V₆Si₅ (Ibam, no. 72) / r2SCAN meta-GGA / V 3d projected DOS at the Fermi level (states/eV per V atom): 1.00 / Si 3p projected DOS at the Fermi level (states/eV per Si atom): 0.063
BaHfS4 (C2/c) / r2SCAN meta-GGA (remark: doubtful: two programs disagree under PBEsol) / average electron effective mass: 2.17 m_0
InCaK₂Sb₂ (Ibam, no. 72) / r²SCAN+rVV10 / electric field gradient (EFG) Vzz at potassium nuclei: -0.72 ×10²¹ V/m² / asymmetry parameter η of the K EFG tensor: 0.78 / unsigned quadrupole coupling constant (QCC) of K: 1.05 MHz / highest nuclear quadrupole resonance frequency of potassium: 0.576 MHz / electric field gradient (EFG) Vzz at calcium nuclei: -0.90 ×10²¹ V/m² / asymmetry parameter η of the Ca EFG tensor: 0.40
RhNiCo₂ (I4/mmm, no. 139) / r2SCAN meta-GGA / electric field gradient (EFG) Vzz at cobalt nuclei: 0.92 ×10²¹ V/m² / asymmetry parameter η of the Co EFG tensor: 0.00 / unsigned quadrupole coupling constant (QCC) of Co: 9.35 MHz / highest nuclear quadrupole resonance frequency of cobalt: 2.00 MHz / electric field gradient (EFG) Vzz at nickel nuclei: 1.71 ×10²¹ V/m² / asymmetry parameter η of the Ni EFG tensor: 0.00
FeSi₄P₄ (P1, no. 1), S_P defect, Wyckoff position 1a (0.16, 0.01, 0.31) / DD-RSH-CAM / trap level Et − Ev (+1/0): 1.41 eV / trap depth Ec − Et (+1/0): 0.04 eV
Y5Ge4 (Cmce), (001) surface / r2SCAN meta-GGA / adsorption energy of intact N₂ (r²SCAN): -2.01 eV
Ti₃Si₅C₈ (P3m1, no. 156) / MACE-MPA-0 (machine-learned potential) / E_form: -0.1 eV/atom
PbMnCl4 (I41/amd) / r²SCAN+U+rVV10 / absolute value of the spin moment μS at the Mn site (SOC included): 4.31 μ_B
Co2ZnGe2 (P-3m1) / PBEsol+DMFT / long-time d-shell moment in the paramagnet (maximum over sites): 0.154 μ_B / largest equal-time local magnetic moment of any d shell: 1.337 μ_B / QP mass enhancement: 1.353
ordered RbLiS₀.₅Se₀.₅ (P4mm, no. 99) / DFT (PBEsol) / computed VBM–CBM gap: 2.6 eV
Li3BO3 (P21/c), Zn on Li's site, site 4e at 0.22 0.02 0.89, in the growth that favours it most / r²SCAN with HSE06 band edges / charge-state +1 formation energy (EF at the VB maximum): -2.45 eV / charge-state 0 formation energy (EF at the VB maximum): 3.14 eV / charge-state -1 formation energy (EF at the VB maximum): 8.13 eV / charge-state -2 formation energy (EF at the VB maximum): 15.06 eV / charge-state -3 formation energy (EF at the VB maximum): 21.71 eV
DyLiSe₂ (R3̄m, no. 166) / r2SCAN meta-GGA / shear modulus: 27.3 GPa / elastic modulus: 68.1 GPa / Poisson's ratio: 0.25 / calculated density: 5.89 g/cc / hydrostatic bulk modulus: 43.8 GPa / universal elastic anisotropy index: 0.64
ordered CaLaTa₀.₅Nb₀.₅VO₆ (Pc, no. 7), gap: own, wavelength: 589, thickness: 30 / r²SCAN+U with independent particles and r²SCAN+U's gap, at long wavelengths / independent-particle refractive index in the long-wavelength limit: 2.55 / Δn(ω→0) in the IPA: 0.024
C₉H₁₈CoN₃OS₂ (P1̄, no. 2) / r²SCAN+rVV10 / electron DOS mass mde: 12 m_0 / effective DOS Nc (T = 300 K): 1e+21 cm^-3 / CB1–CB2 separation: 0.02 eV / hole effective mass mh*: 31 m_0 / density-of-states mass md* for holes: 13 m_0 / valence band effective density of states Nv at 300 K: 1.2e+21 cm^-3
Ru₅MgSc₆ (Immm, no. 71) / r2SCAN meta-GGA / Sc 3d projected DOS at the Fermi level (states/eV per Sc atom): 0.52 / Ru 4d projected DOS at the Fermi level (states/eV per Ru atom): 0.36
TiSiC₂ (P3m1, no. 156) / TASK (remark: doubtful) / average electron effective mass: 0.28 m_0